Simulation summary

ordered Si0.5Ge0.5S2 (space group C2, no. 5)
functional: HSE06
total energy with respect to the I-4-ordered phase: 3.119 meV atom⁻¹